DFT results

According to r²SCAN+SOC, hole-type charge carriers in Mo₂AgLaO₈ (I4̄) (remark: The holes are so heavy that they may hop rather than move in bands, which the calculation assumes) has a peak thermoelectric power factor per relaxation time at 300 K of 5.8 ×10¹⁰ W/(m K² s), a peak thermoelectric power factor per relaxation time at 600 K of 8.0 ×10¹⁰ W/(m K² s) and a peak thermoelectric power factor per relaxation time at 900 K of 8.4 ×10¹⁰ W/(m K² s).

According to r²SCAN+SOC, electrons in Al2GeO5 (Cmcm) has a peak thermoelectric power factor per relaxation time at 300 K of 2.8 ×10¹⁰ W/(m K² s), a peak thermoelectric power factor per relaxation time at 600 K of 7.5 ×10¹⁰ W/(m K² s) and a peak thermoelectric power factor per relaxation time at 900 K of 14 ×10¹⁰ W/(m K² s).

At the HSE06+SOC level, electrons in K2NaInAs2 (Ibam) shows a peak thermoelectric power factor per relaxation time at 300 K of 1.5 ×10¹⁰ W/(m K² s), a peak thermoelectric power factor per relaxation time at 600 K of 8.7 ×10¹⁰ W/(m K² s) and a peak thermoelectric power factor per relaxation time at 900 K of 25 ×10¹⁰ W/(m K² s).

At the HSE06+SOC level, holes in half-Heusler NbIrGe (F-43m) shows a peak τ-scaled power factor σS²/τ at 300 K under the constraint abs(S) ≥ 100 μV K⁻¹ of 32 ×10¹⁰ W/(m K² s).

According to r²SCAN+SOC, hole-type charge carriers in Cd₂MgTe₃ (Cc) has a peak thermoelectric power factor per relaxation time at 300 K of 6.6 ×10¹⁰ W/(m K² s), a peak thermoelectric power factor per relaxation time at 600 K of 19 ×10¹⁰ W/(m K² s) and a peak thermoelectric power factor per relaxation time at 900 K of 31 ×10¹⁰ W/(m K² s).

At the r²SCAN+SOC level, hole-type charge carriers in TiGa₂O₅ (P2₁) shows a peak thermoelectric power factor per relaxation time at 300 K of 5.4 ×10¹⁰ W/(m K² s) and a peak thermoelectric power factor per relaxation time at 600 K of 12 ×10¹⁰ W/(m K² s).

According to r²SCAN+SOC, hole-type charge carriers in Sb₂Se₃ (C2/m) (remark: The undoped crystal's own electrons and holes change the coefficient by 10 μV/K or more up to 10¹⁸ per cm³ at 600 K and up to 10¹⁹ at 900 K, and the second set's often at heavier doping and lower temperature too. Those values, of which some even have their sign reversed, hang on the gap, and on giving electrons and holes the same relaxation time. r2SCAN usually makes a gap too narrow. HSE06 gives these bands a gap of 0.75 eV) has a peak τ-scaled power factor σS²/τ at 300 K under the constraint abs(S) ≥ 100 μV K⁻¹ of 16 ×10¹⁰ W/(m K² s).

At the r²SCAN+SOC level, electrons in CaGeO3 (C2/c) shows a peak thermoelectric power factor per relaxation time at 300 K of 2.7 ×10¹⁰ W/(m K² s), a peak thermoelectric power factor per relaxation time at 600 K of 7.5 ×10¹⁰ W/(m K² s) and a peak thermoelectric power factor per relaxation time at 900 K of 13 ×10¹⁰ W/(m K² s).

At the HSE06+SOC level, holes in CaSn4Se5 (Immm) shows a peak thermoelectric power factor per relaxation time at 300 K of 5.2 ×10¹⁰ W/(m K² s), a peak thermoelectric power factor per relaxation time at 600 K of 16 ×10¹⁰ W/(m K² s) and a peak thermoelectric power factor per relaxation time at 900 K of 32 ×10¹⁰ W/(m K² s).

At the r²SCAN+SOC level, hole-type charge carriers in As₂S₃ (C2/m) (remark: The undoped crystal's own electrons and holes change the coefficient by 10 μV/K or more up to 10¹⁹ per cm³ at 900 K, and the second set's often at heavier doping and lower temperature too. Those values hang on the gap, and on giving electrons and holes the same relaxation time. r2SCAN usually makes a gap too narrow) shows a peak thermoelectric power factor per relaxation time at 300 K of 20 ×10¹⁰ W/(m K² s), a peak thermoelectric power factor per relaxation time at 600 K of 35 ×10¹⁰ W/(m K² s) and a peak thermoelectric power factor per relaxation time at 900 K of 46 ×10¹⁰ W/(m K² s).

At the r²SCAN+SOC level, hole-type charge carriers in ordered Hg₀.₂₅Zn₀.₇₅O (Pmn2₁) (remark: The undoped crystal's own electrons and holes change the coefficient by 10 μV/K or more up to 10¹⁹ per cm³ at 300 K, up to 10²⁰ at 600 K and up to 10²⁰ at 900 K, and the second set's often at heavier doping and lower temperature too. Those values, of which some even have their sign reversed, hang on the gap, and on giving electrons and holes the same relaxation time. r2SCAN usually makes a gap too narrow. HSE06 gives these bands a gap of 1.22 eV) shows a peak thermoelectric power factor per relaxation time at 300 K of 10 ×10¹⁰ W/(m K² s), a peak thermoelectric power factor per relaxation time at 600 K of 29 ×10¹⁰ W/(m K² s) and a peak thermoelectric power factor per relaxation time at 900 K of 43 ×10¹⁰ W/(m K² s).

According to HSE06+SOC, hole-type charge carriers in C₆H₁₂O₁₄P₂Zn (P1̄) (remark: The holes are so heavy that they may hop rather than move in bands, which the calculation assumes) has a peak thermoelectric power factor per relaxation time at 300 K of 5.0 ×10¹⁰ W/(m K² s), a peak thermoelectric power factor per relaxation time at 600 K of 6.0 ×10¹⁰ W/(m K² s) and a peak thermoelectric power factor per relaxation time at 900 K of 5.1 ×10¹⁰ W/(m K² s).